DFT results

Calculations on CsCaSb in P4/nmm with GGA-PBEsol yield a n∞ (orientational average) of 2.532.